Task: estimate the DFT-PBEsol result for double perovskite Sr2AlTaO6.
Answer: min. optical phonon freq. at Γ (imag. as negative) -49.04 cm⁻¹, average high-frequency dielectric constant 4.386, directionally averaged long-wavelength refractive index 2.094 and linear birefringence (e-ray index minus o-ray index) 0.000

Task: estimate the PET-OMAD-S (machine-learned potential) result for La6GeSe5 (C2/m).
Answer: bulk modulus B_0 72 GPa

Task: estimate the DFT-r2SCAN result for Sc4ZrIn5 (P4/mmm).
Answer: ε″ (interband, 3 eV) 15 and ε″ (interband, 5 eV) 11

Task: estimate the DFT-r2SCAN result for TmLuCu2O2Se2 (P4mm) (remark: 4f levels left out).
Answer: theoretical bandgap energy 1.61 eV

Task: estimate the DFT-r2SCAN result for TiFe2Zn (P4/mmm) (remark: doubtful).
Answer: E_form -0.05 eV/atom

Q: What does DFT-r2SCAN give for ordered BeS0.2Te0.8 (R3m) (+1% biaxial strain in the (10-10) plane)?
A: The E_strained − E_unstrained is 1.834 meV per atom and the direction-averaged in-plane stress σ_ip (positive for tension) is 1.378 GPa.

Q: What does DFT-r2SCAN give for Zr2TiO6 (P-1)?
A: The density is 5.33 g/cm3, the ΔE vs. competing phases is 14 meV per atom and the energy of cohesion is 7.27 eV/atom.

Task: estimate the DFT-r2SCAN result for LaCuP (P-6m2).
Answer: average QTAIM atomic volume of La 22.1 Å^3, average QTAIM atomic volume of Cu 15.8 Å^3 and average QTAIM atomic volume of P 22.5 Å^3

Task: estimate the DFT-PBEsol result for a neutral vacancy on the tungsten sublattice in WAl5 (P-1) (36-atom cell).
Answer: D(E) averaged from about 0.4 eV below to about 0.4 eV above E_F 0.300 states/eV per atom

Q: What does r2SCAN with HSE06 band edges give for Li on La's site in Li5La5Si4N12 (P-4b2) (site 2d at 0 0.5 0.5, in the growth that favours it most) (remark: further charges may be stable)?
A: The formation energy (charge +2, Fermi level at VBM) is 2.93 eV, the formation energy (charge +1, Fermi level at VBM) is 3.57 eV, the formation energy (charge -1, Fermi level at VBM) is 4.79 eV and the formation energy (charge -2, Fermi level at VBM) is 5.83 eV.

Q: What does DFT (LDA) give for Mg3Sb2 (P-3m1) (remark: doubtful: the gap is so narrow that the bands may be crossed or inverted)?
A: The theoretical min. direct gap is 1.213 eV.

Q: What does r2SCAN+rVV10 give for La3Sb2S (P-3m1) (remark: metallic, and in good metals electrons carry most of the heat)?
A: The Wiedemann–Franz estimate of the electron thermal conductivity in r2SCAN at 300 K is 15 W/(m K), the K/G is 1.77, the speed of longitudinal sound waves is 4.32 km s⁻¹, the transverse elastic wave velocity v_t is 2.45 km s⁻¹, the mean acoustic wave velocity is 2.73 km s⁻¹, the Debye temperature θ_D is 257 K and the minimum lattice thermal conductivity is 0.51 W/(m K).